Simulation summary

tin calcium hafnium oxide (SnCaHf2O6) (Amm2) by LDA => volume of the unit cell 269.4 Å³, number of formula units Z 2
Zr2PdNiCu2In2 (P-4m2) by r2SCAN => cell volume V 131.6 Å³, number of atoms in the cell 8
copper zinc chromium oxide (CuZnCr4O8) (F-43m) by PBE+U => volume of the unit cell 608.2 Å³, number of formula units Z 4
PbSnO4 (Cmmm) by HSE06 => cell volume 154.9 Å³, number of atoms in the cell 12
indium aluminum antimonide (InAlSb2) (P-4m2) by r2SCAN+rVV10 => volume of the unit cell 127.0 Å³, number of formula units Z 1
ZrTi2O (Cmmm) by PBEsol => cell volume V (Z = 2) 115.3 Å³
Al2O3 (Pnma) by SevenNet-0+D3(BJ) (machine-learned potential) (remark: doubtful: the cells may differ in a second way, such as a distortion that only some of them made, so their differences needn't come from the stated change) => cell volume V 209.4 Å³, number of formula units Z 4
MnCo3Ga4 intermetallic (P4/mmm) by HISS (remark: doubtful) => unit cell volume 111.0 Å³, number of formula units Z 1
Ra3GaN3 (P63/m) by r2SCAN+rVV10 => unit cell volume (Z = 2) 343.3 Å³
NaBS2 (R-3c) by r2SCAN => unit-cell volume (hexagonal axes, 72 atoms) 1475 Å³
SnCdGe2O7 (C2) by PBEsol => unit-cell volume 285.5 Å³, number of atoms in the cell 22
In2PSb (R3m) by PBE => cell volume V (hexagonal axes) 375.7 Å³, number of formula units Z 3
WTa2 intermetallic (I4/mmm) by PET-OMat-S (machine-learned potential) => volume of the unit cell 104.9 Å³, number of formula units Z 2
manganese niobium nitride (Mn31NbN32) (I4/mmm) by r2SCAN => unit-cell volume (128 atoms) 1193 Å³
Gd2Cu3Ga5 intermetallic (Ibam) by PBE+U => unit cell volume (Z = 4) 717.6 Å³
GdB6 (gadolinium hexaboride) (Pm-3m) by PBE => volume of the conventional unit cell 69.58 Å³, number of atoms in the cell 7
CaInLaGa intermetallic (F-43m) by OFR2 => cell volume V 430.9 Å³, number of formula units Z 4
KBS2O8 (I-4) by r2SCAN => unit cell volume 312.5 Å³, number of formula units Z 2, volume per atom 13.02 Å³
Mo2Co intermetallic (I4/mcm) by PET-OMat-S (machine-learned potential) => volume of the unit cell (12 atoms) 167.8 Å³
Sr3MnFeO7 (Cmcm) by r2SCAN (remark: not the ground state) => cell volume (48 atoms) 588.2 Å³
antiperovskite InNi3N by rMS-RPBEl => volume of the unit cell (5 atoms) 57.16 Å³
TiZrSi2Ge2 (P2) by PBE => cell volume 198.4 Å³, number of formula units Z 2
CaCdSi2O6 (C2/c) by r2SCAN => cell volume V 488.0 Å³, number of formula units Z 4, volume per atom 12.20 Å³
barium strontium vanadium oxide (BaSrV2O7) (C2) by rev-vdW-DF2 => unit cell volume 380.8 Å³, number of formula units Z 2, volume per atom 17.31 Å³